Calculated properties

Task: estimate the PET-OMAD-S (machine-learned potential) result for half-Heusler MgNiSb in F-43m.
Answer: conventional cell volume 217.3 Å³ and number of formula units Z 4

Task: estimate the PET-OMAD-S (machine-learned potential) result for PtPN3 in Amm2.
Answer: conventional cell volume (10 atoms) 159.7 Å³

Q: What does r²SCAN+D3(BJ) give for ScSCl in Pmmn?
A: The conventional cell volume is 137.4 Å³, the number of formula units Z is 2 and the volume per atom is 22.90 Å³.

Task: estimate the DFT-r2SCAN result for AuSn4 in I41/a.
Answer: conventional cell volume 522.2 Å³, number of atoms in the cell 20 and volume per atom 26.11 Å³

Task: estimate the HSEsol result for delafossite silver indium oxide in R-3m.
Answer: conventional cell volume (hexagonal axes) 172.2 Å³, number of formula units Z 3 and volume per atom 14.35 Å³

Q: What does r²SCAN+D3(BJ) give for AlB3N4 in Imm2?
A: The conventional cell volume (Z = 2) is 164.8 Å³ and the volume per atom is 10.30 Å³.

Q: What does DFT (LDA) give for Pd3MgIn2 in P-3m1?
A: The conventional cell volume is 96.09 Å³ and the number of formula units Z is 1.

Q: What does DFT-PBE give for K2Ag4S3 in P-42m?
A: The conventional cell volume is 853.2 Å³ and the number of atoms in the cell is 18.